Simulation summary

Compound; Space group; System; Functional; Remark; Result
Na2WTe4O12; C2/c; -; r2SCAN; -; "vibrational free energy at 50 K 61 meV/atom; vibrational free energy at 100 K 59 meV/atom; vibrational free energy at 200 K 47 meV/atom; vibrational free energy at 298 K 27 meV/atom; vibrational free energy at 600 K -71 meV/atom; vibrational free energy at 1000 K -257 meV/atom"
CuMnBr4; I-4; -; r2SCAN; -; total magnetic moment per atom 0.7 μB/atom
YMg3; Pm-3m; -; r2SCAN; -; "occupation n_4d per Y atom 2.9; Y 4d-band center vs. E_F (occupied states) -0.96 eV"
Sr2GaSbP; P21/m; 121Sb Mössbauer spectrum; r2SCAN+rVV10; -; "isomer shift (IS) at the Sb site relative to InSb 0.41 mm/s; Mössbauer quadrupole coupling of antimony 6.90 mm/s; principal component of the electric field gradient at the antimony site -15.7 ×10²¹ V/m²; Sb-site field-gradient asymmetry parameter 0.88"
Au13Ag3; Amm2; neutral antisite Ag on the Au sublattice (Ag_Au) (site 7 of 7), 32-atom cell; MS0; -; electronic density of states near the Fermi level (within about 0.4 eV) 0.287 states/eV per atom
ZnMoTeO6; P21212; antisite Te on the Mo sublattice (Te_Mo); r2SCAN+rVV10 with HSE06 band edges; -; "charge-state transition level (2+/0) referenced to the VBM 0.91 eV; charge-state transition level (2+/0) under the CBM 3.22 eV; charge-state transition level (0/2−) referenced to the VBM 2.65 eV; charge-state transition level (0/2−) under the CBM 1.48 eV"
(100)-oriented AgInSnSe4 surface; I-4; -; r2SCAN+rVV10; -; E_vac − E_VBM 6.0 eV
LiNdTi2O6; Pmc21; -; r2SCAN; -; highest LO frequency of the IR-active modes 872 cm-1
HfIn5Pt4; C2/m; -; r2SCAN; -; volume 20 Å³ per atom
Sr3Rh4Sn4; I-43m; -; r2SCAN; -; Fermi-level DOS including spin-orbit effects 0.45 per eV per atom
RbPrSe4; I4/mcm; -; HSE06; 4f levels left out; theoretical band gap E_g 1.4 eV
sodium triniobate; Pmmn; -; r2SCAN; -; "mean Bader charge on sodium atoms 0.91 e; mean Bader charge on niobium atoms 2.83 e; mean Bader charge on oxygen atoms -1.17 e"
V15Rh; Pm-3m; -; r2SCAN; -; "average volume of vanadium atoms by Bader partitioning 12.8 Å³; average volume of rhodium atoms by Bader partitioning 20.1 Å³"
LaNi4As3; P4/mmm; -; r2SCAN; -; "mean Bader charge on lanthanum atoms 1.55 e; mean Bader charge on nickel atoms 0.07 e; mean Bader charge on arsenic atoms -0.61 e"
Ti3GeO8; C222; F-for-O substitution (F_O), site 8l at 0.25 0.46 0.75; r2SCAN with HSE06 band edges; further charges may be stable; "number of unpaired spins in charge state +1 0.00; number of unpaired spins in charge state 0 1"
MgHf2Co3; P4/mmm; -; r2SCAN; -; "occupation n_5d per Hf atom 3.3; Hf 5d-band center vs. E_F (occupied states) -2.53 eV; occupation n_3d per Co atom 7.9; Co 3d-band center vs. E_F (occupied states) -2.18 eV"